| Formula | Symmetry | Method | Remark | Result |
|---|---|---|---|---|
| In3Hf4Ta3O20 | P21 | r²SCANh | - | unit cell volume (Z = 2) 684.6 Å³ |
| rock-salt ZrC | - | r²SCAN+rVV10 | - | unit cell volume (8 atoms) 104.2 Å³ |
| CoMnBaAs2 | I-4m2 | SevenNet-l3i5 (machine-learned potential) | - | unit cell volume 206.2 Å³; number of atoms in the cell 10 |
| Bi2SrLi4 | R-3m | PET-OMAD-S (machine-learned potential) | - | unit cell volume (hexagonal axes, Z = 3) 500.8 Å³; volume per atom 23.85 Å³ |
| rock-salt NiO | - | GGA-PBE | not the ground state | unit cell volume (8 atoms) 74.78 Å³ |
| Sn8S3Se4Te | P4/mmm | PET-OMat-S (machine-learned potential) | - | unit cell volume 438.3 Å³; number of formula units Z 1 |
| Ti2Fe2O7 | C2/m | r²SCAN+U | - | unit cell volume (22 atoms) 270.4 Å³ |
| InAg2Au3 | P-6m2 | WC | - | unit cell volume (6 atoms) 108.2 Å³; volume per atom 18.03 Å³ |
| SrCdGa4O8 | Imm2 | r²SCAN | - | unit cell volume (Z = 2) 371.0 Å³ |
| Mn4AgC2As | P-6m2 | PET-OMat-S (machine-learned potential) | - | unit cell volume 94.35 Å³; number of atoms in the cell 8 |
| Au2Y2SiGe | Cm | HSE | - | unit cell volume (24 atoms) 492.0 Å³ |
| Mo2SSe3 | Pmm2 | GFN1-xTB (tight binding) | doubtful: it relaxed to a cell whose proportions differ from the given one's by over 8% | unit cell volume 235.5 Å³; number of formula units Z 2 |
| PtCs2 | P6_3/mmc | HSE | - | unit cell volume (Z = 2) 238.4 Å³ |
| WO3 | P6 | r²SCAN | - | unit cell volume 343.4 Å³; number of atoms in the cell 24 |
| Au2NiSn | P4/mmm | TM | - | unit cell volume (4 atoms) 67.61 Å³ |
| Cs4WTeO6 | P3 | PET-OMAD-S (machine-learned potential) | - | unit cell volume 322.7 Å³; number of formula units Z 1 |
| Sc3Y2GaN6 | P-6m2 | r²SCAN | - | unit cell volume 173.0 Å³; number of formula units Z 1 |
| brucite MgO2H2 | - | r²SCAN0 | - | unit cell volume 39.45 Å³; number of atoms in the cell 5 |
| HgCu2SiSe4 | I-42m | r²SCAN | - | unit cell volume 360.2 Å³; number of atoms in the cell 16; volume per atom 22.51 Å³ |
| YSbTeSe | R3m | LDA | - | unit cell volume (hexagonal axes) 336.3 Å³; number of formula units Z 3 |
| In4Sr3 | Immm | r²SCAN | - | unit cell volume (14 atoms) 469.8 Å³; volume per atom 33.56 Å³ |
| AlAuLaSi2 | I4mm | HSE | - | unit cell volume (Z = 2) 197.7 Å³ |
| Mg3ZnS4 | Pmn21 | r²SCAN+rVV10 | - | unit cell volume (16 atoms) 347.5 Å³ |
| Pt4Se7Te | P3m1 | LDA | doubtful: it relaxed to a cell whose proportions differ from the given one's by over 8% | unit cell volume 238.3 Å³; number of atoms in the cell 12; volume per atom 19.85 Å³ |
| Cr3Zr2Si5 | P-4m2 | r²SCAN | - | unit cell volume 301.4 Å³; number of formula units Z 2 |
| La3Bi9O28N4 | Pmm2 | HSE | - | unit cell volume 653.0 Å³; number of atoms in the cell 44 |
| WAs2O7 | C2 | r²SCAN+U | - | unit cell volume 585.2 Å³; number of atoms in the cell 40 |
| InLaS2 | R-3m | PET-OMat-S (machine-learned potential) | - | unit cell volume (hexagonal axes, 12 atoms) 351.1 Å³; volume per atom 29.26 Å³ |
| PdSc2Si2 | P4/mbm | r²SCAN | - | unit cell volume 169.1 Å³; number of formula units Z 2; volume per atom 16.91 Å³ |
| MgNi4P2 | P42/mnm | r²SCAN+rVV10 | - | unit cell volume (14 atoms) 167.0 Å³; volume per atom 11.93 Å³ |
| Al2Ti | Fm-3m | GGA-PBEsol | - | unit cell volume (Z = 4) 232.5 Å³ |
| diaboleite (H4Pb2CuO4Cl2) | - | r²SCAN | - | unit cell volume 190.0 Å³; number of atoms in the cell 13 |